When Mg_Zn in Cs3ZnH5 (space group I4/mcm) (at the chemical potentials of the host's decomposition phases) is calculated with r²SCAN with HSE06 band edges, the defect formation energy of the +2 charge state for EF at the valence band edge is -1.48 eV and the defect formation energy of the 0 charge state for EF at the valence band edge is 0.03 eV.

We ran DFT (PBEsol) on AgInS2 (space group P3m1) (remark: without LO-TO splitting) and found that its ω_max(Γ) is 337 1/cm.

We ran r2SCAN meta-GGA on Zr2NiRh (space group Amm2) and found that its formation energy is -0.65 eV atom⁻¹.

When the (20-1) Mn3As2 surface (space group C2/m) (terminated by half a layer of Mn over MnAs) is calculated with r2SCAN meta-GGA, the Mn surface-atom displacement along the outward normal, referenced to the slab center is -0.85 angstrom.

We ran r2SCAN meta-GGA on ordered Sr0.8Ca0.2Te (space group I4/mmm) (remark: doubtful) and found that its average electron effective mass is 0.36 mₑ.

When TaNiIrAl (space group I-4m2) is calculated with r2SCAN meta-GGA, the volume dependence of the magnetic moment, ∂ln m/∂ln V is 0.18 and the bulk modulus B is 233 GPa.

When Ba6SbS2Br3 (space group C2/m) is calculated with HSE06 hybrid DFT, the theoretical electronic band gap is 0.00 eV.

When Hf2N (space group Pnnm) is calculated with r2SCAN meta-GGA, the formation energy is -1.35 eV atom⁻¹.

When Cs2PbZn2Te4 (space group C2/m) is calculated with r²SCAN+rVV10, the electron density-of-states effective mass is 0.75 mₑ, the effective density of states in the conduction band at 300 K is 1.6e+19 cm⁻³, the splitting between the lowest and second-lowest conduction bands is 1.01 eV, the effective hole mass is 0.85 mₑ, the mdh* is 2.8 mₑ and the effective valence band density of states (300 K) is 1.2e+20 cm⁻³.

We ran r²SCAN shifted to the HSE06 gap on TlAg3Cl2F6 (space group C2/m) and found that its real part of the refractive index at 589 nm with the electric field 35° off the a axis is 1.19, its principal index of refraction at λ = 589 nm with vibration direction 38° from c is 1.49 and its refractive index nb at 589 nm is 1.90.

When Li2Ba2Mn6P4OSe2 (space group I4/mmm) is calculated with r2SCAN meta-GGA, the shear modulus G is 35 GPa and the elastic modulus is 89 GPa.

We ran r2SCAN meta-GGA on CaMg3Rh (space group P21/m) (remark: elastically unstable) and found that its crystal density is 3.15 g/cm^3.

We ran AM05 on InBiO4 (space group C2/c) and found that its electronic density of states near the Fermi level (within about 0.4 eV) is 0.421 states/eV per atom.

We ran HSE12+SOC on IrCuAl2 (space group Cmme) and found that its theoretical electronic band gap is 0.00 eV.

We ran r2SCAN meta-GGA on Zr8AgAuIn2 (space group C2/m) (ε_biax = +3% in the (001) plane, all other strains zero) and found that its average distance from each atom to its closest neighbor is 3.162 angstrom, its shortest Zr–neighbor distance in the first coordination shell is 3.157 angstrom and its longest Zr–neighbour distance in the first coordination sphere is 3.231 angstrom.

We ran r²SCAN+rVV10 and r²SCAN on Zn3InAlSe6 (space group R3) and found that its position of the strongest infrared absorption band is 363 1/cm, its absolute infrared intensity of the most intense band is 593 km/mol, its infrared intensity sum is 2284 km/mol and its frequency of the highest polar LO mode is 377 1/cm.

When Ti2TaIr (space group P42/mmc) is calculated with r2SCAN meta-GGA, the Fermi-level DOS including spin-orbit effects is 0.69 per eV per atom and the atomisation energy per atom including spin-orbit effects is 6.41 eV atom⁻¹.

We ran r2SCAN meta-GGA on the 119Sn Mössbauer spectrum of Pt9CuSn2 (space group P4/mmm) and found that its Sn IS vs. CaSnO3 or SnO2 is 1.38 mm/s, its quadrupolar splitting for Sn is -0.04 mm/s, its tin electric field gradient (Vzz) is 0.48 ×10²¹ V/m² and its asymmetry parameter of the electric field gradient at Sn is 0.00.

We ran r²SCAN+rVV10 on Pnma BaSi2O5(100) on C2/c Y2SiO5(11-1) and found that its ideal work of separation is 1.06 J m-2, its shortest interatomic distance across the interface is 2.25 angstrom and its interfacial dipole energy is -1.66 eV.

We ran r2SCAN meta-GGA on Pd4Sb (space group C2/m) and found that its net magnetic moment μ is 0.00 Bohr magnetons per atom.

When Pd_Sb (site 2 of 3) in SbTe (space group P-3m1) (sublattice concentration 1/24) is calculated with vdW-DF-cx (remark: doubtful: it includes the strain energy of another functional's geometry), the substitution energy E_sub is 0.11 eV.

When conduction electrons in TiAs2O7 (space group C2/c) is calculated with r²SCAN+SOC, the thermoelectric power (TEP) at 300 K with doping of 1e+18 per cubic centimetre is -603 μV/K, the thermoelectric power (TEP) at 300 K with doping of 1e+19 per cubic centimetre is -407 μV/K, the thermoelectric power (TEP) at 300 K with doping of 1e+20 per cubic centimetre is -228 μV/K and the thermoelectric power (TEP) at 300 K with doping of 1e+21 per cubic centimetre is -97 μV/K.

When BaSrSi (space group Pnma) is calculated with HSE06 hybrid DFT, the theoretical electronic band gap is 0.91 eV.

When YFeSi (space group P4/nmm) is calculated with r2SCAN meta-GGA, the shear modulus G is 59 GPa and the elastic modulus is 146 GPa.